DFT results

PET-OMat-S (machine-learned potential) run on C14 Laves phase Mg₂Eu finished: unit-cell volume = 344.8 Å³, number of atoms in the cell = 12